DFT results

Q: What does r2SCAN+rVV10 with HSE06 band edges give for the Cl(S) defect in NbS4 (space group C2/c, #15) (Wyckoff site 8f, x = 0.01, y = 0.15, z = 0.02) (remark: further charges may be stable)?
A: The acceptor ionization energy (0/1−) is 0.25 eV and the acceptor level (0/1−) below E_c is 1.35 eV.

Q: What does HSE06 give for Ba on K's site in KCdSb (space group P4/nmm) (remark: further charges may be stable)?
A: The donor level (1+/0) above E_v is 0.36 eV and the donor ionization energy (1+/0) is 0.01 eV.

Task: estimate the HSE06 result for interstitial H in KH3Se2O8 (space group P21/c).
Answer: transition level (1+/1−) above E_v 2.80 eV and transition level (1+/1−) below E_c 3.03 eV

Task: estimate the HSE06 result for the V(Se) defect in NaCl-type SrSe (remark: further charges may be stable).
Answer: double donor level (2+/1+) above E_v 1.37 eV, double donor level (2+/1+) below E_c 1.69 eV, donor level (1+/0) above E_v 2.52 eV and donor ionization energy (1+/0) 0.54 eV

Q: What does r2SCAN+rVV10 with HSE06 band edges give for K on Ba's site in Ba3Al3As5 (space group R-3c) (site 12c at 0 0 0.1)?
A: The acceptor ionization energy (0/1−) is 0.11 eV and the acceptor level (0/1−) below E_c is 1.84 eV.

Task: estimate the HSE06 result for the V(B) defect in Sr3B6O11F2 (space group P21, #4) (Wyckoff position 2a (0.1, 0.86, 0.94)).
Answer: double donor level (2+/1+) above E_v 0.81 eV, double donor level (2+/1+) below E_c 6.43 eV, donor level (1+/0) above E_v 2.23 eV, donor ionization energy (1+/0) 5.02 eV, triple acceptor level (2−/3−) above E_v 2.84 eV and triple acceptor level (2−/3−) below E_c 4.40 eV

Q: What does HSE06 give for interstitial V in tetragonal scheelite BiVO4 (space group I41/a)?
A: The transition level (2+/0) above E_v is 2.25 eV and the transition level (2+/0) below E_c is 1.04 eV.

Q: What does r2SCAN+rVV10 with HSE06 band edges give for the Si(Al) defect in Cu2InAlTe4 (space group I-4, #82)?
A: The donor level (1+/0) above E_v is 1.15 eV, the donor ionization energy (1+/0) is 0.40 eV, the acceptor ionization energy (0/1−) is 1.22 eV and the acceptor level (0/1−) below E_c is 0.33 eV.

Q: What does PBE0 give for the (Al(Hf)–Si(Hf)) defect complex in monoclinic HfO2 (space group P21/c, #14) (remark: the host may rearrange around Al_Hf–Si_Hf(+1))?
A: The donor level (1+/0) above E_v is 0.97 eV.

Task: estimate the r2SCAN with HSE06 band edges result for the N(O) defect in Ca2(Se2O5)(SeO3) (space group P-1, #2) (lattice site 2i, frac. coords [0.25, 0.07, 0.96]).
Answer: triple donor level (3+/2+) above E_v 0.55 eV, triple donor level (3+/2+) below E_c 4.37 eV, double donor level (2+/1+) above E_v 1.20 eV, double donor level (2+/1+) below E_c 3.72 eV, acceptor ionization energy (0/1−) 2.32 eV and acceptor level (0/1−) below E_c 2.61 eV

Task: estimate the DD-RSH-CAM result for the V(O) defect in YAP (YAlO3) (Wyckoff site 4c, atomic coordinates 0.48, 0.25, 0.58) (remark: further charges may be stable).
Answer: double acceptor level (1−/2−) above E_v 7.74 eV and double acceptor level (1−/2−) below E_c 1.20 eV

Q: What does HSE06 give for the V(O) defect in Ca4Al2Si2O11 (space group C2, #5) (Wyckoff site 4c, atomic coordinates 0.22, 0.23, 0.99) (remark: further charges may be stable)?
A: The double donor level (2+/1+) above E_v is 3.70 eV, the double donor level (2+/1+) below E_c is 2.87 eV, the donor level (1+/0) above E_v is 4.16 eV and the donor ionization energy (1+/0) is 2.41 eV.

Task: estimate the HSE06 result for the In(Si) defect in a-O66.67Si33.33 (averaged over sites) (remark: this method failed its lab check; a learned potential made the glass; HSE06 spreads holes too much in silica; often metastable).
Answer: double acceptor level (1−/2−) above E_v 7.83 eV and double acceptor level (1−/2−) below E_c -0.34 eV

Task: estimate the PBE0 result for Y on Hf's site next to a vacancy of O in HfSiO4 (space group I41/amd).
Answer: transition level (1+/1−) above E_v 4.04 eV, double acceptor level (1−/2−) above E_v 7.33 eV and triple acceptor level (2−/3−) above E_v 7.49 eV

Task: estimate the r2SCAN with HSE06 band edges result for the K(Ba) defect in BaSb2B2O7 (space group R32, #155) (remark: further charges may be stable).
Answer: acceptor ionization energy (0/1−) 0.52 eV and acceptor level (0/1−) below E_c 3.07 eV

Task: estimate the r2SCAN+rVV10 with HSE06 band edges result for the V(Al) defect in MgAl2Se4 (space group R-3m, #166) (remark: further charges may be stable).
Answer: transition level (1+/1−) above E_v 0.68 eV, transition level (1+/1−) below E_c 1.40 eV, double acceptor level (1−/2−) above E_v 1.01 eV, double acceptor level (1−/2−) below E_c 1.07 eV, triple acceptor level (2−/3−) above E_v 1.27 eV and triple acceptor level (2−/3−) below E_c 0.81 eV

Task: estimate the r2SCAN with HSE06 band edges result for the Al(V) defect in AlVO4 (space group P-1, #2) (lattice site 2i, frac. coords [0.2, 0.1, 0.84]) (remark: further charges may be stable).
Answer: transition level (1+/1−) above E_v 1.40 eV, transition level (1+/1−) below E_c 3.31 eV, double acceptor level (1−/2−) above E_v 2.55 eV and double acceptor level (1−/2−) below E_c 2.16 eV

Task: estimate the HSE06 result for Fe on Ga's site in GaAl2N3 (space group Cc).
Answer: donor level (1+/0) above E_v 0.29 eV, donor ionization energy (1+/0) 4.28 eV, acceptor ionization energy (0/1−) 3.19 eV and acceptor level (0/1−) below E_c 1.37 eV

Task: estimate the r2SCAN with HSE06 band edges result for Cl on O's site in orthorhombic CaTiO3 (space group Pnma) (site 4c at 0.48 0.25 0.58) (remark: further charges may be stable; By its imaginary polar vibration the perfect crystal would distort at 0 K, and these numbers are for the undistorted form).
Answer: donor level (1+/0) above E_v 3.92 eV and donor ionization energy (1+/0) 0.00 eV

Q: What does r2SCAN with HSE06 band edges give for the C(P) defect in ZnP4 (space group P41212, #92) (8b (0.07, 0.68, 0.8)) (remark: further charges may be stable)?
A: The acceptor ionization energy (0/1−) is 0.55 eV and the acceptor level (0/1−) below E_c is 1.00 eV.

Q: What does HSE06 give for the H(i) defect in double perovskite Ba2DySbO6 (remark: 4f levels left out)?
A: The transition level (1+/1−) above E_v is 4.09 eV and the transition level (1+/1−) below E_c is 1.54 eV.

Q: What does r2SCAN with HSE06 band edges give for the Mg(Cu) defect in Sr2CuGaO3S (space group P4/nmm, #129)?
A: The donor level (1+/0) above E_v is 2.04 eV and the donor ionization energy (1+/0) is 0.02 eV.

Task: estimate the DD-RSH-CAM result for Se vacancy in Cu2BeSiSe4 (space group I-42m).
Answer: acceptor ionization energy (0/1−) 1.05 eV, acceptor level (0/1−) below E_c 1.05 eV, double acceptor level (1−/2−) above E_v 1.74 eV and double acceptor level (1−/2−) below E_c 0.37 eV

Q: What does DD-RSH-CAM give for the V(Ag) defect in Ag2HgGeS4 (space group Pc, #7) (Wyckoff position 2a (0.23, 0.32, 0.75))?
A: The transition level (1+/1−) above E_v is 0.39 eV and the transition level (1+/1−) below E_c is 1.55 eV.

Task: estimate the DD-RSH-CAM result for the Be(i) defect in K4BeP2 (space group R-3m, #166) (remark: further charges may be stable).
Answer: double donor level (2+/1+) above E_v 1.79 eV, double donor level (2+/1+) below E_c 0.88 eV, donor level (1+/0) above E_v 2.02 eV and donor ionization energy (1+/0) 0.65 eV

Task: estimate the r2SCAN with HSE06 band edges result for the Cr(Zn) defect in ZnGa2SiAs4 (space group I-42m, #121).
Answer: donor level (1+/0) above E_v 0.35 eV, donor ionization energy (1+/0) 1.33 eV, acceptor ionization energy (0/1−) 1.08 eV and acceptor level (0/1−) below E_c 0.60 eV

Task: estimate the HSE06 result for the Zr(La) defect in La2SiO4Se (space group Pbcm, #57) (4d site at (0.38, 0.54, 0.25)).
Answer: triple acceptor level (2−/3−) above E_v 3.51 eV and triple acceptor level (2−/3−) below E_c 0.24 eV

Task: estimate the DD-RSH-CAM result for the As(Li) defect in KLi2AsSe4 (space group I-42m, #121) (remark: further charges may be stable).
Answer: double donor level (2+/1+) above E_v 1.21 eV, double donor level (2+/1+) below E_c 1.30 eV, donor level (1+/0) above E_v 1.70 eV and donor ionization energy (1+/0) 0.81 eV

Q: What does r2SCAN+rVV10 with HSE06 band edges give for the In(i) defect in In2AlAs3 (space group I-4m2, #119)?
A: The donor level (1+/0) above E_v is 1.11 eV and the donor ionization energy (1+/0) is 0.01 eV.

Task: estimate the HSE06 result for Tb on Hf's site in HfGeO4 (space group I41/a) (remark: 4f levels left out).
Answer: transition level (1+/1−) above E_v 0.76 eV and transition level (1+/1−) below E_c 5.48 eV

Task: estimate the r2SCAN+rVV10 with HSE06 band edges result for Sn on In's site in CuInGeSe4 (space group I-4).
Answer: donor level (1+/0) above E_v 1.28 eV, donor ionization energy (1+/0) 0.46 eV, acceptor ionization energy (0/1−) 1.45 eV and acceptor level (0/1−) below E_c 0.28 eV

Q: What does r2SCAN with HSE06 band edges give for the H(i) defect in Y2SiO5 (space group P21/c, #14)?
A: The transition level (1+/1−) above E_v is 4.15 eV and the transition level (1+/1−) below E_c is 2.37 eV.